Computed values

Formula & Symmetry & System & Theory & Result \\
\hline
Zr3NbSn2C2 & P3m1 & - & r2SCAN & bulk modulus 143 GPa \\
hexagonal CeIr & P6₃/mmc & - & PET-OMat-S (machine-learned potential) & formation energy -0.80 eV/atom \\
P63/mmc Li3As(0001) on R-3m Sb2Te3(0001) & - & - & r2SCAN+rVV10 with HSE06 band edges & valence offset (film less substrate) 0.407 eV; conduction offset (film less substrate) 1.28 eV \\
half-Heusler LuNiSb & F-43m & at 12 GPa & HSE06 & theoretical smallest direct gap 1.723 eV \\